Calculations on interstitial H in InAl7N8 (Cm) (in the growth that favours it most) with r²SCAN with HSE06 band edges yield a midgap formation energy of 1.35 eV.